PBEsol run on TaCoAs2 (Pnma) finished: D_calc = 10.28 g/cm^3, formation energy ΔE_cp relative to the most competing phases = 209 meV/atom, density of states at the Fermi energy = 0.54 per eV per atom
r²SCAN+U run on monoclinic Ca2MnGeO6 (P2_1/c) finished: mean atoms-in-molecules (AIM) basin volume for Ca = 10.8 Å^3, mean atoms-in-molecules (AIM) basin volume for Mn = 6.6 Å^3, mean atoms-in-molecules (AIM) basin volume for Ge = 6.0 Å^3, mean atoms-in-molecules (AIM) basin volume for O = 11.6 Å^3
r2SCAN run on tetragonal GaAsS4 (I-4), with the lattice vectors of AlAsS4 (remark: doubtful: two programs disagree under PBEsol) finished: mean bond length between the Ga site and its 4 nearest neighbours = 2.288 Å
r²SCAN+rVV10 run on NaAg3Si2O6 (Pca21) finished: V/N = 13.3 Å3/atom
the RPA on formation and cohesion (on r²SCAN's orbitals) run on orthorhombic titanium iridium oxide (Ti3IrO) (Cmcm) finished: cohesive energy E_coh from ACFDT-RPA = 6.21 eV/atom
r²SCAN+rVV10 run on tetragonal cesium indium telluride (CsInTe2) (I4/mcm) finished: magnetic moment = 0.00 μ_B/atom
r²SCAN+rVV10 with HSE06 band edges run on tetragonal SrAu2O4(112) on top of tetragonal MgF2(110) finished: valence-band edge of SrAu2O4 above that of MgF2 = 3.37 eV, conduction-band edge of SrAu2O4 above that of MgF2 = -3.13 eV
r2SCAN run on hexagonal EuHgSn intermetallic (P6_3mc) finished: % change in a per 1% change in cell volume = 0.21, axial strain ε_c (%) at a volume strain of 1% = 0.58
r2SCAN run on cubic strontium aluminum iridium oxide (Sr2AlIrO6) (Fm-3m), (210)-oriented surface finished: surface energy = 1.51 J/m^2
r2SCAN run on HfRhZnAl (F-43m) finished: plasma frequency = 1.84 eV, RMS Fermi velocity = 2.32 ×10⁵ m/s, resistivity–mean free path product (ρλ) = 36.7 ×10⁻¹⁶ Ω m²
r2SCAN run on VMo4Si3 (I4/mcm), (101) surface finished: electron work function = 4.35 eV
HSE06 run on triclinic C45H27EuO6 (P1) finished: calculated minimum direct band gap = 0.22 eV
r2SCAN run on Ta4Co2C (Fd-3m) finished: magnetic moment = 0.47 μ_B/atom
r2SCAN run on monoclinic lanthanum palladium silicide (La3Pd7Si4) (C2/m) finished: average net Bader charge per La atom = 1.55 e, average net Bader charge per Pd atom = -0.67 e, average net Bader charge per Si atom = 0.00 e
r2SCAN run on tetragonal Fe2CrCSn (P4/mmm) (remark: doubtful) finished: frequency of the lowest Γ-point optical mode (negative values denote imaginary frequencies) = 152.1 cm⁻¹
r2SCAN run on trigonal Sc2Mg3Pd4 intermetallic (P-3m1) finished: interband part of Im ε(ω) at a photon energy of 0.5 eV = 92, interband part of Im ε(ω) at a photon energy of 0.75 eV = 44, interband part of Im ε(ω) at a photon energy of 1 eV = 20, interband part of Im ε(ω) at a photon energy of 1.25 eV = 14, interband part of Im ε(ω) at a photon energy of 1.5 eV = 8.9, interband part of Im ε(ω) at a photon energy of 2 eV = 7.9
r2SCAN run on cubic lanthanum nickel silicide (La12Ni6Si) (Im-3) finished: Ni quadrupolar coupling constant C_Q (absolute value) = 26.8 MHz, highest Ni NQR frequency = 13.8 MHz, EFG tensor eigenvalue V_zz for Si = 0.00 ×10²¹ V/m²
BEEF-vdW run on tetragonal zirconium cobalt phosphide (ZrCo4P2) (P4_2/mnm), (001)-oriented surface, t_film = 8.7 Å finished: electron work function = 4.65 eV
r2SCAN run on tetragonal ZrTiCo2 intermetallic (P4/mmm) finished: average net Bader charge per Zr atom = 1.31 e, average net Bader charge per Ti atom = 1.32 e, average net Bader charge per Co atom = -1.31 e
r2SCAN run on Mg2Pd5ZnSi2 (P4/mbm) finished: mean atoms-in-molecules (AIM) basin volume for Mg = 6.0 Å^3, mean atoms-in-molecules (AIM) basin volume for Pd = 20.8 Å^3, mean atoms-in-molecules (AIM) basin volume for Zn = 13.0 Å^3, mean atoms-in-molecules (AIM) basin volume for Si = 12.6 Å^3
r2SCAN run on tetragonal Co2FeGa intermetallic (P4/mmm) finished: largest sphere-integrated spin magnetic moment = 3.11 μB
r2SCAN run on rubidium sodium manganese fluoride (Rb2NaMnF6), (100)-oriented film, ca. 12 Å thick, outermost fluorine exchanged for hydrogen finished: CBM depth below vacuum = 4.02 eV
r2SCAN run on hexagonal HfBe5 intermetallic (P6/mmm), (10-10)-oriented surface finished: surface energy = 2.68 J/m^2
r2SCAN run on Si2N2O glass, S substitutional on N, site-mean value, ε_F = 0 at VBM, with orthorhombic S8 and molecular N2 as reservoirs (remark: the same calculation in HSE06 failed its lab check in oxides; a learned potential made the glass; a lower structure may be missing) finished: defect formation enthalpy in charge state +2 = 1.99 eV, defect formation enthalpy in charge state +1 = 1.41 eV, defect formation enthalpy in charge state 0 = 3.74 eV, defect formation enthalpy in charge state -1 = 5.52 eV
r2SCAN run on La3Pd4Zn2 (C2/m) finished: ħω_p (intraband, unscreened) = 3.07 eV, lowest bare plasma energy over all polarisations = 2.62 eV, lowest-energy plasmon = 10.58 eV, quasi-static Q_LSPR (−ε_1/ε_2) at 633 nm = 0.40, solar absorptivity of the opaque material = 41 %, T_vis of a 10 nm film = 39 %
r²SCAN+rVV10 run on BaO (P63/mmc), (11-20) surface, ending in BaO over BaO finished: change in distance of the outermost Ba atoms from the slab midplane on relaxation = -0.01 Å, change in distance of the outermost O atoms from the slab midplane on relaxation = -0.24 Å
r2SCAN run on tetragonal calcium lanthanum gallium nitride (Ca2LaGaN) (P4/mmm) finished: V/N = 23.8 Å3/atom
r²SCAN with HSE06 band edges run on alpha-GaF3, Ce substitutional on Ga finished: photoluminescence linewidth at 300 K for recombination of a valence-band hole with the defect in charge state 0 = 0.77 eV
r²SCAN+rVV10 shifted to the HSE06 gap run on C16H10ClCuN5O (P-1) finished: calculated optical absorption onset relative to E_g = 0.25 eV, lowest photon energy with direct absorption coefficient α_dir ≥ 10 μm⁻¹ = 2.68 eV, direct absorption coefficient at 589 nm = 0.00 per μm, ideal PCE at 0.5 μm absorber thickness (direct transitions only) = 11.4 %
r2SCAN run on orthorhombic La2Pd3Cu intermetallic (Pmm2) finished: compression modulus = 86 GPa
r²SCAN+U run on CaLaAgFeO6 (Pc) finished: splitting between the top valence band and the next same-spin band = 0.00 eV
PET-OMat-S (machine-learned potential) run on Ti3Cu2Al3 (P3m1) finished: frequency of the lowest Γ-point optical mode (negative values denote imaginary frequencies) = 90.93 cm⁻¹